First-principles data

We ran r2SCAN on cubic La3AsS3 (100) [P213, No. 198] (remark: on (100), O next to La, H to As) and found that its E_ads(dissociated H2O, adjacent fragments, r2SCAN) is -2.24 eV.